Simulation summary

SevenNet-l3i5 (machine-learned potential) run on GeMoCSn (P3m1, no. 156) finished: unit cell volume = 74.87 Å³, number of atoms in the cell = 4
MACE-MPA-0 (machine-learned potential) run on In₃BNAs₃ (R3m, no. 160) finished: unit cell volume (hexagonal axes) = 575.4 Å³, number of formula units Z = 3
MACE-MPA-0 (machine-learned potential) run on Mo₄As₃P (Pm, no. 6) finished: unit-cell volume = 126.3 Å³, number of atoms in the cell = 8
r2SCAN+D3(BJ) run on C₈H₈ClNO₆ (P1̄, no. 2) finished: unit cell volume = 471.4 Å³, number of atoms in the cell = 48, volume per atom = 9.820 Å³
MACE-MPA-0 (machine-learned potential) run on Ti₄HfC₄ (I4/m, no. 87) finished: unit cell volume = 211.7 Å³, number of atoms in the cell = 18
r2SCAN run on BiRuO₃ (R3c, no. 161) finished: conventional cell volume (hexagonal axes, Z = 6) = 363.0 Å³, volume per atom = 12.10 Å³
r2SCAN run on CaAu4ZnAl2 (R-3m) finished: volume of the conventional unit cell (hexagonal axes, 24 atoms) = 449.0 Å³
MACE-MPA-0 (machine-learned potential) run on Ag₂AuZn₃ (R3̄m, no. 166) finished: volume of the unit cell (hexagonal axes) = 298.8 Å³, number of atoms in the cell = 18
PBE run on Cs₂PdI₂Cl₄ (I4/mmm, no. 139) finished: volume of the unit cell = 634.5 Å³, number of atoms in the cell = 18, volume per atom = 35.25 Å³
PET-OMat-S (machine-learned potential) run on Zn6S5Te (P3m1) finished: unit cell volume (Z = 1) = 259.6 Å³
HSE06 run on Pd₇Co (Fm3̄m, no. 225) finished: conventional cell volume (Z = 4) = 472.8 Å³
PBEsol+SOC run on cesium tetrabromogallate (Pnma, no. 62) finished: unit cell volume (24 atoms) = 904.6 Å³
rSCAN run on Pb₃SnS₃Se (R3m, no. 160) finished: volume of the conventional unit cell (hexagonal axes, Z = 3) = 637.7 Å³, volume per atom = 26.57 Å³
r2SCAN run on Mn2C (Pbcn) finished: unit-cell volume (12 atoms) = 125.9 Å³
r2SCAN+U+rVV10 run on MnTcBr₆ (R3̄, no. 148) finished: conventional cell volume (hexagonal axes) = 630.5 Å³, number of formula units Z = 3
HSE06 run on RbNaCu₄P₂ (R3m, no. 160) finished: unit cell volume (hexagonal axes) = 601.0 Å³, number of formula units Z = 3